Compound & Symmetry & Functional & Result \\
\hline
tetragonal LaAgO & P4/nmm & mBEEF & volume of the conventional unit cell 129.1 Å³; number of atoms in the cell 6 \\
NaIrO3 & Cmcm & DFT-r2SCAN & unit cell volume (20 atoms) 223.0 Å³; volume per atom 11.15 Å³ \\
orthorhombic HfNiSi & Pnma & DFT-r2SCAN & cell volume V 173.0 Å³; number of formula units Z 4; volume per atom 14.42 Å³ \\
rhombohedral SrBiO3 & R-3 & MACE-MPA-0 (machine-learned potential) & cell volume V (hexagonal axes, Z = 6) 486.3 Å³ \\
ScF3 & Pm-3m & revPBE+D3 & unit cell volume (Z = 1) 67.32 Å³ \\
rhombohedral Sr3CdCl8 & R-3m & vdW-DF3-opt2 & cell volume V (hexagonal axes, 36 atoms) 957.2 Å³; volume per atom 26.59 Å³ \\
TaW2Mo3Co7 & R3m & DFT-r2SCAN & cell volume (hexagonal axes) 506.4 Å³; number of atoms in the cell 39 \\
NaSnP & P3m1 & DFT-PBEsol & unit cell volume (Z = 1) 75.75 Å³ \\
hexagonal Pd2GaSn & P63/mmc & DFT-r2SCAN & unit cell volume (8 atoms) 137.8 Å³ \\
triclinic Ca4Fe9O17 & P1 & r2SCAN+U & cell volume V (30 atoms) 355.8 Å³; volume per atom 11.86 Å³ \\
cubic Sr2CrSbO6 & - & r2SCAN+U & volume of the conventional unit cell 490.8 Å³; number of atoms in the cell 40 \\
B3PN2 & Imm2 & PET-OMAD-S (machine-learned potential) & unit cell volume 91.50 Å³; number of atoms in the cell 12; volume per atom 7.625 Å³ \\
tetragonal Rb2TeCl4I2 & I4/m & MACE-MPA-0 (machine-learned potential) & unit cell volume 706.9 Å³; number of formula units Z 2; volume per atom 39.27 Å³ \\
cubic Cu3CaTe4 & P-43m & DFT-PBEsol & volume of the conventional unit cell (8 atoms) 197.2 Å³ \\
Ca4LaBiTa2O12 & R3 & DFT-r2SCAN & cell volume V (hexagonal axes, Z = 3) 839.4 Å³ \\
rhombohedral Cd5S4Se & R3m & DFT-r2SCAN & volume of the conventional unit cell (hexagonal axes) 781.4 Å³; number of formula units Z 3 \\